DFT results

Compound & Theory & Result \\
\hline
B-type gadolinium pyrosilicate & DFT-r2SCAN & min ω$_{opt}$(Γ) 43 cm-1 \\
gittinsite (CaZrSi$_{2}$O$_{7}$) & r2SCAN+rVV10 & min ω$_{opt}$(Γ) 87 cm-1; highest Γ-point phonon frequency including LO–TO splitting 1106 cm-1 \\